CdZnHg2STe3 (Amm2) by rev-vdW-DF2 -> volume 32.2 Å³ per atom
hexagonal YB$_{2}$(10$\bar{1}$0)/trigonal AgScSe$_{2}$(10$\bar{1}$0) Schottky contact by r²SCAN+rVV10 with HSE06 band edges (remark: this method failed a lab check: a barrier's change between two metals on one substrate) -> electron barrier 1.12 eV, hole barrier 0.23 eV
cubic TaMnFeSn (F$\bar{4}$3m, #216) by r2SCAN -> bulk over shear modulus 1.78, longitudinal sound speed 4.76 km/s, transverse sound speed 2.70 km/s, mean sound speed 3.00 km/s, Debye temperature 360 K, minimum lattice thermal conductivity 0.92 W/(m K)
Tl6UO12 (R-3) by r2SCAN -> elastic constant (C11) 172 GPa, elastic constant (C12) 108 GPa, elastic constant (C13) 112 GPa, elastic constant (C33) 193 GPa, elastic constant (C44) 43.5 GPa, elastic constant (C14) -13.0 GPa
cubic MgNiIrSn (F$\bar{4}$3m, #216) by r2SCAN -> plasma frequency 5.94 eV, rms Fermi velocity 5.95 ×10⁵ m/s, resistivity times mean free path 9.08 ×10⁻¹⁶ Ω m²
BaAg2BiSb (P4/nmm) by r²SCAN+rVV10 -> interband ε2 (0.5 eV) 19, interband ε2 (0.75 eV) 22, interband ε2 (1 eV) 11, interband ε2 (1.25 eV) 7.0, interband ε2 (1.5 eV) 5.5, interband ε2 (2 eV) 12
wurtzite zinc(II) oxide (P6$_{3}$mc, #186), vacancy–vacancy complex (V$_{O}$–V$_{O}$) by PBE0 (remark: v_O–v_O(+4) may not be converged) -> transition level above valence band (+4/+2) 1.10 eV
hexagonal RbAgS (P6$_{3}$/mmc, #194) by r²SCAN+rVV10 -> energy above hull 0.0 meV/atom, cohesive energy 3.14 eV/atom, density 4.75 g/cm³
GeNb4Se8 (P63/mmc) by r2SCAN -> resistivity times mean free path along worst axis 150 ×10⁻¹⁶ Ω m²
tetragonal CrV$_{2}$O$_{4}$ (I4$_{1}$/a, #88) by r²SCAN+U -> bulk modulus 157 GPa
BaPtNpO6 (P312) by r2SCAN -> formation energy -2.33 eV per atom
La2Mg6Ga3 (P-62m) by r2SCAN -> interband ε2 (0.5 eV) 68, interband ε2 (0.75 eV) 43, interband ε2 (1 eV) 36, interband ε2 (1.25 eV) 28, interband ε2 (1.5 eV) 22, interband ε2 (2 eV) 20